Simulation summary

Crystal; Space group; Method; Result
Hf2NbZn6; No. 191; r²SCAN; "quadrupole coupling size (Nb) 116 MHz; highest NQR line (Nb) 19.3 MHz; field gradient Vzz (Zn) 4.81 ×10²¹ V/m²; field gradient's asymmetry (Zn) 0.11; quadrupole coupling size (Zn) 14.2 MHz; highest NQR line (Zn) 4.25 MHz"
AsP3; No. 6; r2SCAN+rVV10; "vibrational free energy (50 K) 43 meV/atom; vibrational free energy (100 K) 41 meV/atom; vibrational free energy (200 K) 27 meV/atom; vibrational free energy (298 K) 4 meV/atom; vibrational free energy (600 K) -107 meV/atom; vibrational free energy (1000 K) -313 meV/atom"